Within r²SCAN+rVV10 with HSE06 band edges, Fm3̄m NiO (100) deposited on P4/nmm PrOBr (001) (remark: 4f levels left out) is found to have a valence-band offset (NiO minus PrOBr) of 2.08 eV and a conduction-band offset (NiO minus PrOBr) of 1.33 eV.

Within r²SCAN+rVV10 with HSE06 band edges, Cmc2₁ Ge₂ON₂ (110) deposited on P6₃mc ZnO (112̄0) is found to have a valence-band offset (Ge₂ON₂ minus ZnO) of -0.589 eV and a conduction-band offset (Ge₂ON₂ minus ZnO) of 1.35 eV.